Computed values

* Ag<sub>2</sub>MgSnTe<sub>4</sub> (space group No. 82): r²SCAN+SOC (remark: The undoped crystal's own electrons and holes change the coefficient by 10 μV/K or more up to 10¹⁸ per cm³ at 600 K and up to 10¹⁹ at 900 K, and the second set's often at heavier doping and lower temperature too. Those values, of which some even have their sign reversed, hang on the gap, and on giving electrons and holes the same relaxation time. r2SCAN usually makes a gap too narrow. HSE06 gives these bands a gap of 0.89 eV) relaxation-time-normalized electrical conductivity of the undoped crystal at 300 K 5.2e-05 ×10¹⁸ per Ω m s, relaxation-time-normalized electrical conductivity of the undoped crystal at 600 K 0.023 ×10¹⁸ per Ω m s, relaxation-time-normalized electrical conductivity of the undoped crystal at 900 K 0.25 ×10¹⁸ per Ω m s
* half-Heusler YPdBi: HSE06+SOC relaxation-time-normalized electrical conductivity of the undoped crystal at 300 K 0.35 ×10¹⁸ per Ω m s, relaxation-time-normalized electrical conductivity of the undoped crystal at 600 K 2.5 ×10¹⁸ per Ω m s, relaxation-time-normalized electrical conductivity of the undoped crystal at 900 K 6.0 ×10¹⁸ per Ω m s
* Ba<sub>2</sub>Bi<sub>2</sub>O<sub>5</sub> (space group No. 123): r²SCAN+SOC (remark: The undoped crystal's own electrons and holes change the coefficient by 10 μV/K or more up to 10²⁰ per cm³ at 300 K, up to 10²⁰ at 600 K and up to 10²⁰ at 900 K, and the second set's often at heavier doping and lower temperature too. Those values, of which some even have their sign reversed, hang on the overlap, and on giving electrons and holes the same relaxation time. r2SCAN can close a real gap. HSE06 gives these bands no gap) ratio of a-axis electrical conductivity to relaxation time at 300 K without doping 44 ×10¹⁸ per Ω m s, ratio of a-axis electrical conductivity to relaxation time at 600 K without doping 45 ×10¹⁸ per Ω m s, ratio of a-axis electrical conductivity to relaxation time at 900 K without doping 47 ×10¹⁸ per Ω m s, undoped conductivity σ along lattice vector c divided by scattering time τ at 300 K 32 ×10¹⁸ per Ω m s, undoped conductivity σ along lattice vector c divided by scattering time τ at 600 K 34 ×10¹⁸ per Ω m s, undoped conductivity σ along lattice vector c divided by scattering time τ at 900 K 36 ×10¹⁸ per Ω m s
* BiPtSbO6 (space group P-31c): r²SCAN+SOC relaxation-time-normalized electrical conductivity of the undoped crystal at 900 K 0.00062 ×10¹⁸ per Ω m s
* Zn<sub>2</sub>GeSiAs<sub>4</sub> (space group No. 121): HSE06+SOC relaxation-time-normalized electrical conductivity of the undoped crystal at 300 K 0.0010 ×10¹⁸ per Ω m s, relaxation-time-normalized electrical conductivity of the undoped crystal at 600 K 0.11 ×10¹⁸ per Ω m s, relaxation-time-normalized electrical conductivity of the undoped crystal at 900 K 0.70 ×10¹⁸ per Ω m s
* CuGePS (space group R3m): r²SCAN+SOC (remark: The undoped crystal's own electrons and holes change the coefficient by 10 μV/K or more up to 10¹⁹ per cm³ at 300 K, up to 10²⁰ at 600 K and up to 10²⁰ at 900 K, and the second set's often at heavier doping and lower temperature too. Those values, of which some even have their sign reversed, hang on the gap, and on giving electrons and holes the same relaxation time. r2SCAN usually makes a gap too narrow. HSE06 gives these bands a gap of 0.63 eV) relaxation-time-normalized electrical conductivity of the undoped crystal at 300 K 1.5 ×10¹⁸ per Ω m s, relaxation-time-normalized electrical conductivity of the undoped crystal at 600 K 5.9 ×10¹⁸ per Ω m s, relaxation-time-normalized electrical conductivity of the undoped crystal at 900 K 12 ×10¹⁸ per Ω m s
* KSb<sub>2</sub> (space group No. 12): HSE06+SOC relaxation-time-normalized electrical conductivity of the undoped crystal at 600 K 0.023 ×10¹⁸ per Ω m s, relaxation-time-normalized electrical conductivity of the undoped crystal at 900 K 0.30 ×10¹⁸ per Ω m s
* Ba<sub>2</sub>Cu<sub>3</sub>P<sub>4</sub> (space group No. 72): HSE06+SOC ratio of a-axis electrical conductivity to relaxation time at 300 K without doping 250 ×10¹⁸ per Ω m s, ratio of a-axis electrical conductivity to relaxation time at 600 K without doping 240 ×10¹⁸ per Ω m s, ratio of a-axis electrical conductivity to relaxation time at 900 K without doping 230 ×10¹⁸ per Ω m s, σ<sub>b</sub>/τ (undoped, 300 K) 120 ×10¹⁸ per Ω m s, σ<sub>b</sub>/τ (undoped, 600 K) 120 ×10¹⁸ per Ω m s, σ<sub>b</sub>/τ (undoped, 900 K) 120 ×10¹⁸ per Ω m s
* MgZnSi<sub>2</sub>P<sub>4</sub> (space group No. 82): r²SCAN+SOC ratio of a-axis electrical conductivity to relaxation time at 900 K without doping 0.00033 ×10¹⁸ per Ω m s, undoped conductivity σ along lattice vector c divided by scattering time τ at 900 K 0.00026 ×10¹⁸ per Ω m s
* MgHgSi<sub>2</sub>As<sub>4</sub> (space group No. 82): r²SCAN+SOC (remark: The undoped crystal's own electrons and holes change the coefficient by 10 μV/K or more up to 10¹⁸ per cm³ at 900 K, and the second set's often at heavier doping and lower temperature too. Those values hang on the gap, and on giving electrons and holes the same relaxation time. r2SCAN usually makes a gap too narrow. HSE06 gives these bands a gap of 1.46 eV) ratio of a-axis electrical conductivity to relaxation time at 600 K without doping 0.00011 ×10¹⁸ per Ω m s, ratio of a-axis electrical conductivity to relaxation time at 900 K without doping 0.0094 ×10¹⁸ per Ω m s, undoped conductivity σ along lattice vector c divided by scattering time τ at 600 K 6.7e-05 ×10¹⁸ per Ω m s, undoped conductivity σ along lattice vector c divided by scattering time τ at 900 K 0.0054 ×10¹⁸ per Ω m s
* rock-salt ZnO: r²SCAN+SOC relaxation-time-normalized electrical conductivity of the undoped crystal at 900 K 0.0013 ×10¹⁸ per Ω m s
* CsCl-type ZrZn: r²SCAN+SOC (remark: The undoped crystal's own electrons and holes change the coefficient by 10 μV/K or more up to 10²¹ per cm³ at 300 K, up to 10²¹ at 600 K and up to 10²¹ at 900 K, and the second set's often at heavier doping and lower temperature too. Those values hang on the overlap, and on giving electrons and holes the same relaxation time. HSE06 gives these bands no gap) relaxation-time-normalized electrical conductivity of the undoped crystal at 300 K 72 ×10¹⁸ per Ω m s, relaxation-time-normalized electrical conductivity of the undoped crystal at 600 K 87 ×10¹⁸ per Ω m s, relaxation-time-normalized electrical conductivity of the undoped crystal at 900 K 110 ×10¹⁸ per Ω m s
* Sc<sub>2</sub>Se<sub>2</sub>S (space group No. 12): r²SCAN+SOC (remark: The undoped crystal's own electrons and holes change the coefficient by 10 μV/K or more up to 10¹⁸ per cm³ at 900 K, and the second set's often at heavier doping and lower temperature too. Those values hang on the gap, and on giving electrons and holes the same relaxation time. r2SCAN usually makes a gap too narrow. HSE06 gives these bands a gap of 1.41 eV) relaxation-time-normalized electrical conductivity of the undoped crystal at 600 K 0.00097 ×10¹⁸ per Ω m s, relaxation-time-normalized electrical conductivity of the undoped crystal at 900 K 0.034 ×10¹⁸ per Ω m s
* MgSnAsP (space group No. 24): HSE06+SOC relaxation-time-normalized electrical conductivity of the undoped crystal at 900 K 0.00011 ×10¹⁸ per Ω m s
* Tb<sub>3</sub>WB<sub>7</sub> (space group No. 63): r²SCAN+SOC (remark: The undoped crystal's own electrons and holes change the coefficient by 10 μV/K or more up to 10²¹ per cm³ at 300 K, up to 10²¹ at 600 K and up to 10²¹ at 900 K, and the second set's often at heavier doping and lower temperature too. Those values, of which some even have their sign reversed, hang on the overlap, and on giving electrons and holes the same relaxation time. r2SCAN can close a real gap. In the DFT code and without spin-orbit coupling, HSE06 gives these bands no gap) relaxation-time-normalized electrical conductivity of the undoped crystal at 300 K 39 ×10¹⁸ per Ω m s, relaxation-time-normalized electrical conductivity of the undoped crystal at 600 K 50 ×10¹⁸ per Ω m s, relaxation-time-normalized electrical conductivity of the undoped crystal at 900 K 60 ×10¹⁸ per Ω m s
* Cu<sub>3</sub>AsSe<sub>2</sub>S<sub>2</sub> (space group No. 42): r²SCAN+SOC (remark: The undoped crystal's own electrons and holes change the coefficient by 10 μV/K or more up to 10²¹ per cm³ at 300 K, up to 10²¹ at 600 K and up to 10²¹ at 900 K, and the second set's often at heavier doping and lower temperature too. Those values hang on the overlap, and on giving electrons and holes the same relaxation time. r2SCAN can close a real gap) relaxation-time-normalized electrical conductivity of the undoped crystal at 300 K 33 ×10¹⁸ per Ω m s, relaxation-time-normalized electrical conductivity of the undoped crystal at 600 K 37 ×10¹⁸ per Ω m s, relaxation-time-normalized electrical conductivity of the undoped crystal at 900 K 43 ×10¹⁸ per Ω m s
* ordered RuAs<sub>1.5</sub>P<sub>0.5</sub> (space group No. 6): r²SCAN+SOC (remark: The undoped crystal's own electrons and holes change the coefficient by 10 μV/K or more up to 10¹⁸ per cm³ at 600 K and up to 10²⁰ at 900 K, and the second set's often at heavier doping and lower temperature too. Those values hang on the gap, and on giving electrons and holes the same relaxation time. r2SCAN usually makes a gap too narrow. HSE06 gives these bands a gap of 0.84 eV) relaxation-time-normalized electrical conductivity of the undoped crystal at 300 K 0.00025 ×10¹⁸ per Ω m s, relaxation-time-normalized electrical conductivity of the undoped crystal at 600 K 0.075 ×10¹⁸ per Ω m s, relaxation-time-normalized electrical conductivity of the undoped crystal at 900 K 0.71 ×10¹⁸ per Ω m s
* BeZnSn<sub>2</sub>As<sub>4</sub> (space group No. 121): HSE06+SOC ratio of a-axis electrical conductivity to relaxation time at 600 K without doping 0.0024 ×10¹⁸ per Ω m s, ratio of a-axis electrical conductivity to relaxation time at 900 K without doping 0.056 ×10¹⁸ per Ω m s, undoped conductivity σ along lattice vector c divided by scattering time τ at 600 K 0.0021 ×10¹⁸ per Ω m s, undoped conductivity σ along lattice vector c divided by scattering time τ at 900 K 0.049 ×10¹⁸ per Ω m s
* Sb2Se3 (space group C2/m): HSE06+SOC ratio of electrical conductivity to relaxation time along the highest-conductivity axis at 600 K without doping 0.0059 ×10¹⁸ per Ω m s, ratio of electrical conductivity to relaxation time along the highest-conductivity axis at 900 K without doping 0.15 ×10¹⁸ per Ω m s, second-largest principal value of intrinsic σ/τ at 600 K 0.0057 ×10¹⁸ per Ω m s, second-largest principal value of intrinsic σ/τ at 900 K 0.13 ×10¹⁸ per Ω m s, undoped electrical conductivity over relaxation time along the third principal axis at 600 K 0.0026 ×10¹⁸ per Ω m s, undoped electrical conductivity over relaxation time along the third principal axis at 900 K 0.065 ×10¹⁸ per Ω m s
* MgCd<sub>2</sub>Se<sub>3</sub> (space group No. 44): r²SCAN+SOC relaxation-time-normalized electrical conductivity of the undoped crystal at 900 K 0.00020 ×10¹⁸ per Ω m s
* CaRu<sub>2</sub>P<sub>2</sub> (space group No. 139): r²SCAN+SOC (remark: The undoped crystal's own electrons and holes change the coefficient by 10 μV/K or more up to 10²¹ per cm³ at 300 K, up to 10²¹ at 600 K and up to 10²¹ at 900 K, and the second set's often at heavier doping and lower temperature too. Those values, of which some even have their sign reversed, hang on the overlap, and on giving electrons and holes the same relaxation time. r2SCAN can close a real gap. HSE06 gives these bands no gap) relaxation-time-normalized electrical conductivity of the undoped crystal at 300 K 360 ×10¹⁸ per Ω m s, relaxation-time-normalized electrical conductivity of the undoped crystal at 600 K 360 ×10¹⁸ per Ω m s, relaxation-time-normalized electrical conductivity of the undoped crystal at 900 K 360 ×10¹⁸ per Ω m s
* MoP<sub>4</sub> (space group No. 15): r²SCAN+SOC (remark: The undoped crystal's own electrons and holes change the coefficient by 10 μV/K or more up to 10²⁰ per cm³ at 300 K, up to 10²⁰ at 600 K and up to 10²⁰ at 900 K, and the second set's often at heavier doping and lower temperature too. Those values, of which some even have their sign reversed, hang on the overlap, and on giving electrons and holes the same relaxation time. r2SCAN can close a real gap. HSE06 gives these bands a gap of 0.03 eV) ratio of electrical conductivity to relaxation time along the highest-conductivity axis at 300 K without doping 21 ×10¹⁸ per Ω m s, ratio of electrical conductivity to relaxation time along the highest-conductivity axis at 600 K without doping 25 ×10¹⁸ per Ω m s, ratio of electrical conductivity to relaxation time along the highest-conductivity axis at 900 K without doping 31 ×10¹⁸ per Ω m s, second-largest principal value of intrinsic σ/τ at 300 K 20 ×10¹⁸ per Ω m s, second-largest principal value of intrinsic σ/τ at 600 K 23 ×10¹⁸ per Ω m s, second-largest principal value of intrinsic σ/τ at 900 K 27 ×10¹⁸ per Ω m s
* wurtzite GaSb (space group No. 186): r²SCAN+SOC (remark: The undoped crystal's own electrons and holes change the coefficient by 10 μV/K or more up to 10¹⁹ per cm³ at 600 K and up to 10¹⁹ at 900 K, and the second set's often at heavier doping and lower temperature too. Those values, of which some even have their sign reversed, hang on the gap, and on giving electrons and holes the same relaxation time. r2SCAN usually makes a gap too narrow. HSE06 gives these bands a gap of 0.50 eV) relaxation-time-normalized electrical conductivity of the undoped crystal at 300 K 0.012 ×10¹⁸ per Ω m s, relaxation-time-normalized electrical conductivity of the undoped crystal at 600 K 0.29 ×10¹⁸ per Ω m s, relaxation-time-normalized electrical conductivity of the undoped crystal at 900 K 1.2 ×10¹⁸ per Ω m s
* BaSrMgP2 (space group Cmc21): HSE06+SOC ratio of a-axis electrical conductivity to relaxation time at 900 K without doping 0.00015 ×10¹⁸ per Ω m s, σ<sub>b</sub>/τ (undoped, 900 K) 4.6e-05 ×10¹⁸ per Ω m s, undoped conductivity σ along lattice vector c divided by scattering time τ at 900 K 5.4e-05 ×10¹⁸ per Ω m s